Ag (fcc, Fm-3m, 4 atoms per cell, in as-prepared multiphase oxide composite powder, XRD Rietveld refinement) by measurement -> volume of the conventional unit cell 68.37 Å³, or 17.09 Å³ per atom